DFT results

r²SCAN gives the (110) surface of Tl2WO3(TeO3) (P213) a surface energy γ of 0.27 J/m^2.

r2SCAN+rVV10 gives the (10-11) surface of NOF3 (R3m) a surface energy γ of 0.07 J/m^2.

r²SCAN predicts that the (10-12) surface of ZnCr4AsS4 (P3m1) has a surface energy γ of 0.61 J/m^2.

r²SCAN gives the (11-2) surface of Be3GePN5 (C2) (remark: may be polar) a surface energy γ of 2.77 J/m^2.

r²SCAN predicts that a triclinic VBiPbO₅(101̄) slab (No. 2) has a surface energy γ of 0.37 J/m^2.

r²SCAN gives a tetragonal W₅Ta₃(110) slab (No. 123) (4.5-Å-thick slab) a surface energy γ of 3.25 J/m^2.

r²SCAN predicts that a hexagonal Al₃Mn(213̄0) slab (No. 187) has a surface energy γ of 1.37 J/m^2.

r²SCAN predicts that a rhombohedral Al₂F₇(112̄0) slab (No. 160) has a surface energy γ of 0.94 J/m^2.

r²SCAN gives an epsilon-Ti₂N(110) slab (top layer Ti, then Ti₂N₂) a surface energy γ of 2.63 J/m^2.

r²SCAN predicts that an orthorhombic MgNa₂Cl₄(100) slab (No. 55) (top layer Cl, then Cl and Na) has a surface energy γ of 0.37 J/m^2.

r²SCAN gives the (10-1) surface of Ta2VC3 (C2/m) a surface energy γ of 1.62 J/m^2.

r²SCAN gives the (10-11) surface of Sm2RhGe3 (P6/mmm) a surface energy γ of 1.27 J/m^2.